Computed values

rhombohedral Bi₃SbTe₆ (space group R3̄m), R-3m order with 0% unlike pairs; MACE-MPA-0 (machine-learned potential) (remark: doubtful: it includes the strain energy of another functional's geometry); energy relative to the R3m ordering: 0.255 meV per atom